Cd2ScLaLi2Sb4 (P-3m1), temperature: 300, bands: hse06, doping: 20
functional: r²SCAN's bands fitted to HSE06's (with spin-orbit coupling)
bandgap of the input band structure (HSE06 with spin-orbit coupling, negative if the bands overlap): 0.07 eV

arsenic monosulfide (As4S4) (C2/c), temperature: 600, bands: hse06, doping: 21
functional: r²SCAN's bands fitted to HSE06's (with spin-orbit coupling)
bandgap of the input band structure (HSE06 with spin-orbit coupling, negative if the bands overlap): 2.37 eV

BiGeTe3 (Cmc21), temperature: 900, bands: hse06, doping: 20
functional: r²SCAN's bands fitted to HSE06's (with spin-orbit coupling)
bandgap of the input band structure (HSE06 with spin-orbit coupling, negative if the bands overlap): 0.20 eV